First-principles data

## rhombohedral CoNi2Al4 (space group R-3m)
r2SCAN+rVV10 results
unit-cell volume (hexagonal axes): 267.6 Å³
number of formula units Z: 3

## hexagonal Zr6PdSe2 (space group P-62m)
r²SCAN results
unit cell volume (9 atoms): 181.2 Å³

## rock-salt CdS (space group Fm-3m)
SevenNet-l3i5 (machine-learned potential) results
cell volume (8 atoms): 166.9 Å³

## monoclinic Ga3AlP3Sb (space group Cm)
GFN1-xTB (tight binding) results
cell volume V: 377.7 Å³
number of formula units Z: 2

## orthorhombic ScNbSi2 (space group Pmn2_1)
PBE results
unit cell volume (Z = 2): 132.6 Å³

## Ba2ZrTaO6 (space group Fm-3m)
rMS-RPBEl results
unit cell volume: 581.6 Å³
number of atoms in the cell: 40
volume per atom: 14.54 Å³

## CsCl-type LuAu
r²SCAN results
unit-cell volume: 43.17 Å³
number of atoms in the cell: 2
volume per atom: 21.58 Å³

## trigonal CaMgRh2Ge2 (space group P-3m1)
r2SCAN+SOC results
unit cell volume: 109.3 Å³
number of formula units Z: 1

## orthorhombic BaMgLa2O5 (space group Immm)
optPBE-vdW results
volume of the unit cell (Z = 2): 285.4 Å³

## tetragonal AgCuGa2Se4 (space group I-42m)
r²SCAN results
unit-cell volume: 372.6 Å³
number of atoms in the cell: 16

## cubic Na15Pb4 (space group I-43d)
r²SCAN results
unit-cell volume: 2302 Å³
number of formula units Z: 4

## monoclinic Cu2CdSnSTe3 (space group Cm)
PBEsol results
volume of the conventional unit cell (Z = 2): 432.2 Å³